First-principles data

r2SCAN gives orthorhombic Cs3H7Os (space group Fmm2) a mean net atomic charge of Cs from Bader analysis of 0.79 e, a mean net atomic charge of Os from Bader analysis of 0.49 e and a mean net atomic charge of H from Bader analysis of -0.41 e. HSE06 gives cubic MgSrTl2 (space group Fm-3m) a V/N of 28.5 Å³/atom. r2SCAN+U and HSE06 predicts that tetragonal MnMoNbO6 (space group P4_2nm) has a largest thickness-shear coupling k² of 15.5 %, a max. e31,f (clamped film) of 4.90 C m⁻² and a largest energy harvesting figure of merit e_31,f²/ε of 22.3 GPa. r2SCAN predicts that cubic Be3Cd4O12Si3Te (space group P-43n) has a vibrational frequency with the highest IR intensity of 913 cm-1, an absolute infrared intensity of the most intense band of 4169 km/mol, a sum of IR intensities of 16551 km/mol and a highest polar LO phonon frequency of 1005 cm-1. G0W0@r2SCAN, with the vacuum from r2SCAN predicts that the (0 0 1) surface of orthorhombic cesium hydrogen selenide (CsSeH) (space group Pnna) has a surface IP (G0W0) of 5.81 eV and a surface EA (G0W0) of 0.57 eV. r2SCAN predicts that PdAg (space group I41/amd) has an ε″ (interband, 0.5 eV) of 37, an ε″ (interband, 0.75 eV) of 29, an ε″ (interband, 1 eV) of 25, an ε″ (interband, 1.25 eV) of 21, an ε″ (interband, 1.5 eV) of 27 and an ε″ (interband, 2 eV) of 19. r2SCAN gives monoclinic P2Pd8Te (space group C2/m) a shear modulus μ of 31.0 GPa, a modulus of elasticity in tension of 86.8 GPa, a Poisson's ratio of 0.40, a D_calc of 10.1 g/cm3, a bulk modulus B of 142 GPa and an A^U of 2.0. r2SCAN+rVV10 predicts that tetragonal AsCsMn (space group P4/nmm) (300 K) has a median mean free path of heat-carrying phonons of 20 nm, a median group speed of heat-conducting phonon modes of 1.5 km s⁻¹ and a median phonon lifetime (heat-carrying modes) of 13 ps.